Q: What does r²SCAN give for SrPd2Pb2 in C2/m?
A: The net moment is 0.00 μB per formula unit.

Task: estimate the GGA-PBEsol result for NiCu in Pm-3m.
Answer: net moment 0.21 μB per formula unit

Q: What does r²SCAN give for Rb2Cd2W3O12 in R3?
A: The net moment is 0.00 μB per formula unit.

Task: estimate the r²SCAN result for K2VO2(AsO4) in Pmc21.
Answer: net moment 0.00 μB per formula unit

Q: What does r2SCAN+rVV10 give for LiRhCdSn in R-3m?
A: The net moment is 0.00 μB per formula unit.

Q: What does r²SCAN give for Lu2AgGa3 in P3m1?
A: The net moment is 0.00 μB per formula unit.

Q: What does r2SCAN+U give for SrCu3Zr4O12 in Im-3?
A: The net moment is 0.00 μB per formula unit.

Q: What does r2SCAN+rVV10 give for La2Mg7 in P-3m1?
A: The net moment is 0.00 μB per formula unit.

Task: estimate the PBE+D3(BJ) result for CdSn3Cu2O6 in P4mm.
Answer: net moment 0.24 μB per formula unit

Task: estimate the AM05 result for Ti3AlCo4 in Im-3m (remark: another spin order may be lower).
Answer: net moment 1.98 μB per formula unit

Q: What does GGA-PBEsol give for CaTl2Pb in P4/mmm?
A: The net moment is 0.00 μB per formula unit.

Task: estimate the r²SCAN result for In2B in Cmcm.
Answer: net moment 0.00 μB per formula unit

Task: estimate the r2SCAN+rVV10 result for RbBaP in P4/nmm.
Answer: net moment 0.00 μB per formula unit

Q: What does TPSS give for CoRuGeSi in Pmn21?
A: The net moment is 0.49 μB per formula unit.

Q: What does r²SCAN give for LuFe6Ga6 in Immm?
A: The net moment is 13.03 μB per formula unit.

Task: estimate the r²SCAN result for Nb2FeRh9 in P4/mmm.
Answer: net moment 4.02 μB per formula unit

Task: estimate the r²SCAN result for Mg7Pt2Au2 in Imm2.
Answer: net moment 0.00 μB per formula unit

Q: What does AM05 give for Cr2SiO4 in Fddd (remark: it relaxed far from the starting structure; in its own antiferromagnetic order)?
A: The net moment is 0.00 μB per formula unit.

Q: What does r²SCAN give for V2Fe4Si5 in Ibam (remark: the magnetic order is undecided)?
A: The net moment is 3.51 μB per formula unit.

Q: What does r2SCAN+rVV10 give for Ba4AgInI2 in P2/m?
A: The net moment is 0.65 μB per formula unit.

Q: What does r2SCAN+rVV10 give for Cs2PbAs2 in Ibam?
A: The net moment is 0.00 μB per formula unit.

Task: estimate the PBE+U result for FeRhO3 in P63/mmc.
Answer: net moment 0.00 μB per formula unit

Task: estimate the r2SCAN+rVV10 result for Heusler Ni2MnSb in Fm-3m.
Answer: net moment 4.30 μB per formula unit

Q: What does GGA-PBEsol give for PrGeSi in Imma (remark: doubtful: the cells may differ in a second way, such as a distortion that only some of them made, so their differences needn't come from the stated change; other calculations of this phase find no net moment)?
A: The net moment is 2.19 μB per formula unit.

Q: What does r²SCAN give for HfW2N4 in Pbcm?
A: The net moment is 0.00 μB per formula unit.

Q: What does r2SCAN+rVV10 give for Na3YCl6 in R-3?
A: The net moment is 0.00 μB per formula unit.

Task: estimate the r2SCAN+rVV10 result for CdSn2I6 in R-3.
Answer: net moment 0.00 μB per formula unit

Q: What does GGA-PBEsol give for MnAl2Te4 in I-42m?
A: The net moment is 0.00 μB per formula unit.

Task: estimate the r2SCAN+U+rVV10 result for V3O7 in Pmmn.
Answer: net moment 1.0 μB per formula unit

Task: estimate the r²SCAN result for NaHf2N3 in P63/mmc.
Answer: net moment 0.00 μB per formula unit

Q: What does r2SCAN+rVV10 give for Sr3Cd6Sb4P2 in C2/m?
A: The net moment is 0.00 μB per formula unit.

Q: What does vdW-DF-cx give for Pd3NiCu2 in P4/mmm?
A: The net moment is 1.30 μB per formula unit.